compound, space group, functional, result
Co4Mn3Er2B6, "R-3m, #166", r2SCAN, unit-cell volume (hexagonal axes) 508.5 Å³; number of atoms in the cell 45
SiC (carborundum), "P-6m2, #187", LDA, unit-cell volume (2 atoms) 17.83 Å³
Nb2Pd3S8, "Pbam, #55", PBEsol, unit-cell volume 518.5 Å³; number of formula units Z 2
HfCeO4, "P21, #4", r2SCAN, unit-cell volume (Z = 2) 150.0 Å³
SrMnOsO4, I4mm, MACE-MPA-0 (machine-learned potential), unit-cell volume (Z = 2) 183.6 Å³
Sb2Ti4O11, "C2/m, #12", PBEsol, unit-cell volume (Z = 2) 407.1 Å³; volume per atom 11.97 Å³
CoRhZn2, I4/mmm, r2SCAN, unit-cell volume (8 atoms) 103.5 Å³
zinc-blende indium mononitride, -, PET-OMat-S+D3(BJ) (machine-learned potential), unit-cell volume 126.1 Å³; number of formula units Z 4
C2H6Br5SeTa, "Cmc21, #36", r2SCAN+rVV10, unit-cell volume 1175 Å³; number of formula units Z 4; volume per atom 19.59 Å³
hexagonal mercury oxide, -, LDA, unit-cell volume (Z = 3) 85.79 Å³; volume per atom 14.30 Å³
rock-salt NaF, Fm-3m, PBEsol+D3(BJ), unit-cell volume (Z = 4) 94.61 Å³
K2SbNbO6, "Fm-3m, #225", PBEsol, unit-cell volume (40 atoms) 500.3 Å³; volume per atom 12.51 Å³